Computed values

LaIn3Se6 [P21/m] was studied in r2SCAN+rVV10 shifted to the HSE06 gap, where its refractive index at 589 nm for light polarized along b equals 3.42, its n(589 nm) at 43° from c equals 3.45 and its refractive index at 589 nm in a direction 19° from the a axis equals 3.55.

PbVO2(PO4) [P2_1/c] was studied in r2SCAN shifted to the HSE06 gap, where its n(589 nm) at 35° from c equals 2.08, its refractive index at 589 nm in a direction 36° from the a axis equals 2.19 and its refractive index at 589 nm for light polarized along b equals 2.26.

K2Sc2As2O [I4/mmm] was studied in r2SCAN shifted to the HSE06 gap, where its n(E ⊥ c) at 589 nm equals 2.94 and its n (E ∥ c, λ = 589 nm) equals 3.11.

NaNbSeS [P6_3mc] was studied in r2SCAN shifted to the HSE06 gap, where its n(E ⊥ c) at 589 nm equals 4.72 and its n (E ∥ c, λ = 589 nm) equals 3.27.

Within r2SCAN shifted to the HSE06 gap, Ca3Ga2As4 [C2/c] is found to have a n(589 nm) at 40° from c of 3.58, a refractive index at 589 nm in a direction 38° from the a axis of 3.78 and a refractive index at 589 nm for light polarized along b of 3.84.

Within r2SCAN+U shifted to the HSE06 gap, NaCoRuCl6 [C2] is found to have a refractive index at 589 nm in a direction 18° from the a axis of 2.01, a refractive index at 589 nm for light polarized along b of 2.16 and a n(589 nm) at 19° from c of 2.28.

Ca3VBr8 [R-3m] was studied in r2SCAN+U+rVV10 shifted to the HSE06 gap, where its n(E ⊥ c) at 589 nm equals 1.84 and its n (E ∥ c, λ = 589 nm) equals 1.80.

Within r2SCAN+U shifted to the HSE06 gap, SrCuNi2F8 [Cmmm] is found to have an index of refraction along a at a wavelength of 589 nm of 1.51, a refractive index at 589 nm for light polarized along b of 1.45 and a n (E ∥ c, λ = 589 nm) of 1.51.

NaCo2F5 [Cmcm] was studied in r2SCAN+U shifted to the HSE06 gap, where its index of refraction along a at a wavelength of 589 nm equals 1.48, its refractive index at 589 nm for light polarized along b equals 1.49 and its n (E ∥ c, λ = 589 nm) equals 1.48.

Within r2SCAN shifted to the HSE06 gap, Li4HoEr3S8 [R-3m] is found to have a n(E ⊥ c) at 589 nm of 2.48 and a n (E ∥ c, λ = 589 nm) of 2.36.

Ag2Cr3TaS8 [Pmna] was studied in r2SCAN shifted to the HSE06 gap, where its index of refraction along a at a wavelength of 589 nm equals 3.41, its refractive index at 589 nm for light polarized along b equals 3.41 and its n (E ∥ c, λ = 589 nm) equals 3.50.

Within r2SCAN shifted to the HSE06 gap, La5C2Cl9 [P-1] is found to have a refractive index n for 589 nm light polarised nearly perpendicular to (010) of 2.30, a refractive index at 589 nm in a direction 10° from the a axis of 2.33 and a n(589 nm) at 4° from c of 2.76.

Within r2SCAN+rVV10 shifted to the HSE06 gap, BaCuBr4 [I-4m2] is found to have a n(E ⊥ c) at 589 nm of 2.73 and a n (E ∥ c, λ = 589 nm) of 1.70.

Within r2SCAN+rVV10 shifted to the HSE06 gap, Sr3O2Cl2 [C2/m] is found to have a refractive index at 589 nm in a direction 44° from the a axis of 1.72, a n(589 nm) at 15° from c of 1.74 and a refractive index at 589 nm for light polarized along b of 1.75.

BiBO3 [R-3c] was studied in r2SCAN shifted to the HSE06 gap+SOC, where its n(E ⊥ c) at 589 nm equals 2.29 and its n (E ∥ c, λ = 589 nm) equals 2.23.

C10H15NO2S [P21] was studied in r2SCAN+rVV10 shifted to the HSE06 gap, where its refractive index at 589 nm for light polarized along b equals 1.63, its refractive index at 589 nm in a direction 15° from the a axis equals 1.63 and its n(589 nm) at 10° from c equals 1.71.

Ba2TiS4 [Pnma] was studied in r2SCAN+rVV10 shifted to the HSE06 gap, where its index of refraction along a at a wavelength of 589 nm equals 2.54, its refractive index at 589 nm for light polarized along b equals 2.55 and its n (E ∥ c, λ = 589 nm) equals 2.48.

YAgSe2 [R-3m] was studied in r2SCAN+rVV10 shifted to the HSE06 gap, where its n(E ⊥ c) at 589 nm equals 2.46 and its n (E ∥ c, λ = 589 nm) equals 2.68.

Within r2SCAN+U shifted to the HSE06 gap, Ni3PoO6 [R3] is found to have a n(E ⊥ c) at 589 nm of 2.94 and a n (E ∥ c, λ = 589 nm) of 2.88.

Within r2SCAN+U+rVV10 shifted to the HSE06 gap, Cr3TeI6Br [P3m1] is found to have a n(E ⊥ c) at 589 nm of 3.23 and a n (E ∥ c, λ = 589 nm) of 3.37.

K3AgCr2O8 [P-3m1] was studied in r2SCAN shifted to the HSE06 gap, where its n(E ⊥ c) at 589 nm equals 2.09 and its n (E ∥ c, λ = 589 nm) equals 2.08.

Rb4US5 [I4] was studied in r2SCAN+rVV10 shifted to the HSE06 gap, where its n(E ⊥ c) at 589 nm equals 2.31 and its n (E ∥ c, λ = 589 nm) equals 2.14.

Within r2SCAN shifted to the HSE06 gap, NaMnSeS [Pmmn] is found to have an index of refraction along a at a wavelength of 589 nm of 4.59, a refractive index at 589 nm for light polarized along b of 2.69 and a n (E ∥ c, λ = 589 nm) of 3.38.

Sn4Te3S [Pmn2_1] was studied in r2SCAN+rVV10 shifted to the HSE06 gap, where its index of refraction along a at a wavelength of 589 nm equals 4.12, its refractive index at 589 nm for light polarized along b equals 3.54 and its n (E ∥ c, λ = 589 nm) equals 3.59.

alpha-Mg4B2S6O25 was studied in r2SCAN shifted to the HSE06 gap, where its n(E ⊥ c) at 589 nm equals 1.59 and its n (E ∥ c, λ = 589 nm) equals 1.60.

LiMg2ScSe4 [P2/m] was studied in r2SCAN shifted to the HSE06 gap, where its n(589 nm) at 40° from c equals 2.69, its refractive index at 589 nm for light polarized along b equals 2.80 and its refractive index at 589 nm in a direction 21° from the a axis equals 2.85.

Within r2SCAN shifted to the HSE06 gap+SOC, K3Ca2PaTe6 [C2/m] is found to have a refractive index at 589 nm normal to the ab plane of 2.51, a refractive index at 589 nm for light polarized along b of 2.72 and an index of refraction along a at a wavelength of 589 nm of 2.72.

Ba3AlN3 [P6_3/m] was studied in r2SCAN shifted to the HSE06 gap, where its n(E ⊥ c) at 589 nm equals 3.04 and its n (E ∥ c, λ = 589 nm) equals 2.45.

(NH4)2Si(NH3)S3·2NH3 [P-1] was studied in r2SCAN+rVV10 shifted to the HSE06 gap, where its index of refraction at 589 nm along a principal axis tilted 51° from b equals 1.74, its index of refraction at 589 nm along a principal axis tilted 42° from b equals 1.84 and its refractive index at 589 nm in a direction 38° from the a axis equals 1.85.

CsMgScSe3 [P2_1/m] was studied in r2SCAN+rVV10 shifted to the HSE06 gap, where its n(589 nm) at 34° from c equals 2.26, its refractive index at 589 nm in a direction 56° from the a axis equals 2.43 and its refractive index at 589 nm for light polarized along b equals 2.43.

SrSbO2Te [Cmcm] was studied in r2SCAN shifted to the HSE06 gap, where its index of refraction along a at a wavelength of 589 nm equals 0.60, its refractive index at 589 nm for light polarized along b equals 2.31 and its n (E ∥ c, λ = 589 nm) equals 0.45.

CsErGeTe3 [P21/m] was studied in r2SCAN+rVV10 shifted to the HSE06 gap, where its n(589 nm) at 22° from c equals 2.84, its refractive index at 589 nm for light polarized along b equals 3.46 and its refractive index at 589 nm in a direction 46° from the a axis equals 3.16.